Calculated properties

Formula & Space group & Functional & Result \\
\hline
InS & P63mc & LDA & unit cell volume 106.3 Å³; number of formula units Z 2; volume per atom 26.57 Å³ \\
NiCu$_7$ & I4/mmm & HSE06 & unit cell volume 187.7 Å³; number of atoms in the cell 16 \\